First-principles data

[PBE] CeAsS in P4/nmm (remark: other calculations of this phase find no net moment): net moment = 0.64 μB per formula unit
[r²SCAN] Fe3Co2Ni5 in P3m1, #156 (remark: another spin order may be lower): net moment = 14.89 μB per formula unit
[PBEsol] LaCrO4 in C2/c, #15 (remark: doubtful: it relaxed to a cell whose proportions differ from the given one's by over 8%; another spin order may be lower): net moment = 1.00 μB per formula unit
[r²SCAN] YHfNbH3 in P4/nmm, #129: net moment = 0.00 μB per formula unit
[r²SCAN] TlCuTiF6 in P-31c, #163: net moment = 0.00 μB per formula unit
[r²SCAN] CoRuPt2Ni3 in Imm2 (remark: another spin order may be lower): net moment = 5.95 μB per formula unit
[PBEsol] K2CuF2Br2 in C2/m (remark: another spin order may be lower): net moment = 1.00 μB per formula unit
[r²SCAN+rVV10] MgSc2WTe6 in P2_1/m, #11: net moment = 0.00 μB per formula unit
[r²SCAN+rVV10] Rb2LiScCl6 in Fm-3m, #225: net moment = 0.00 μB per formula unit
[r²SCAN0] CaFe2O4-type BaDy2O4 (remark: 4f moments left out): net moment = 0.00 μB per formula unit
[r²SCAN+U] Cu2MgV2O8 in P-1: net moment = 0.00 μB per formula unit
[r²SCAN+rVV10] Cs6OS2 in Fm-3m, #225: net moment = 0.00 μB per formula unit
[r²SCAN] Ru3O8 in Pmna (remark: the magnetic order is undecided): net moment = 0.00 μB per formula unit
[r²SCAN] MnPtNiGa in F-43m, #216: net moment = 4.62 μB per formula unit
[r²SCAN] CsNb3O6 in P-62m, #189: net moment = 0.00 μB per formula unit
[r²SCAN] GdPt2Sn in P6_3/mmc, #194 (remark: the magnetic order is undecided): net moment = 7.19 μB per formula unit
[r²SCAN+rVV10] Sc3InSe4 in Cmmm: net moment = 0.00 μB per formula unit
[r²SCAN] SrYbSb in I4/mmm, #139: net moment = 0.00 μB per formula unit
[r²SCAN+D4] 1T-TaSe2 in P-3m1, #164: net moment = 0.00 μB per formula unit
[HSE06] SrAl2SiO3N2 in P2_12_12_1, #19: net moment = 0.00 μB per formula unit
[r²SCAN] SrCa3Cd2 in P6/mmm (remark: the magnetic order is undecided): net moment = 0.5 μB per formula unit
[r²SCAN+U+rVV10] AgPdMoCl6 in P21212: net moment = 0.00 μB per formula unit
[r²SCAN] Ba3O2 in I41md: net moment = 0.00 μB per formula unit
[r²SCAN+rVV10] La3MnInS7 in P6_3, #173 (remark: not the ground state): net moment = 5.00 μB per formula unit